Calculated properties

When triiron aluminide (space group Fm-3m, cubic) is calculated with MACE-MPA-0 (machine-learned potential), the unit cell volume is 193.0 Å³ and the number of atoms in the cell is 16.

When Ga4AlP4As (space group I-4m2) is calculated with r2SCAN meta-GGA, the unit cell volume is 415.9 Å³ and the number of formula units Z is 2.

When KPrS2 (space group R-3m, rhombohedral) is calculated with r²SCAN+rVV10, the unit cell volume (hexagonal axes) is 335.2 Å³ and the number of atoms in the cell is 12.

We ran DFT-LDA on silicon (space group Ia-3, cubic) and found that its unit cell volume is 286.0 Å³ and its number of atoms in the cell is 16.

We ran r²SCAN+rVV10 on HgCdSe2 (space group Pmn21) and found that its unit cell volume (8 atoms) is 229.5 Å³.

When Cd2SnPbAs4 (space group I-42m, tetragonal) is calculated with DFT (PBEsol), the unit cell volume is 459.0 Å³, the number of formula units Z is 2 and the volume per atom is 28.69 Å³.

We ran DFT (PBEsol) on Hg6S2Se3Te (space group Pm) and found that its unit cell volume is 344.2 Å³, its number of atoms in the cell is 12 and its volume per atom is 28.68 Å³.

When CuPtS2 (space group Pmmm, orthorhombic) is calculated with r2SCAN meta-GGA, the unit cell volume (4 atoms) is 73.72 Å³.

When Ca2SiTe4 (space group I-42m) is calculated with DFT (PBEsol), the unit cell volume is 545.2 Å³, the number of atoms in the cell is 14 and the volume per atom is 38.94 Å³.

When Lu2N (space group R-3m, rhombohedral) is calculated with mBEEF, the unit cell volume (hexagonal axes) is 166.9 Å³ and the number of atoms in the cell is 9.

We ran DFT (PBEsol) on NbMo2Pt (space group Ama2) and found that its unit cell volume is 252.5 Å³ and its number of formula units Z is 4.

We ran r2SCAN meta-GGA on V2AuS4 (space group Imm2) and found that its unit cell volume (Z = 2) is 265.7 Å³ and its volume per atom is 18.98 Å³.

When Sc5Sn3 (space group P63/mcm, hexagonal) is calculated with r²SCAN+rVV10, the unit cell volume is 370.7 Å³ and the number of formula units Z is 2.

We ran r2SCAN meta-GGA on Ca3Ir(CN)3 (space group P63/m, hexagonal) and found that its unit cell volume (Z = 2) is 321.8 Å³.

We ran DFT (PBEsol) on In2GaBNP3 (space group P1) and found that its unit cell volume (8 atoms) is 138.5 Å³.

We ran r²SCAN+rVV10 on K4SnS4 (space group P-43n) and found that its unit cell volume (72 atoms) is 2174 Å³.

When Ba3Hf2SnO9 (space group P-3m1) is calculated with DFT (PBEsol), the unit cell volume is 213.5 Å³ and the number of atoms in the cell is 15.

We ran r2SCAN meta-GGA on LiMg2Sn2 (space group P-3m1) and found that its unit cell volume is 123.8 Å³ and its number of formula units Z is 1.

We ran DFT (PBEsol) on Li5Nb8O16 (space group P-3m1, trigonal) and found that its unit cell volume (Z = 1) is 310.3 Å³ and its volume per atom is 10.70 Å³.

When Na6MgCH4I8 (space group Imm2, orthorhombic) is calculated with r2SCAN meta-GGA, the unit cell volume (40 atoms) is 1156 Å³.

When BST50 (space group P4/mmm, tetragonal) is calculated with DFT (PBEsol), the unit cell volume is 121.9 Å³ and the number of atoms in the cell is 10.

We ran r2SCAN meta-GGA on NdCuS2 (space group P21/c, monoclinic) and found that its unit cell volume is 318.9 Å³, its number of formula units Z is 4 and its volume per atom is 19.93 Å³.

We ran r²SCAN+D3(BJ) on zinc-blende cadmium sulfide (space group F-43m, cubic) and found that its unit cell volume (8 atoms) is 200.0 Å³.

When Hf2TeS6 (space group C2/m, monoclinic) is calculated with r²SCAN+rVV10, the unit cell volume is 425.7 Å³, the number of atoms in the cell is 18 and the volume per atom is 23.65 Å³.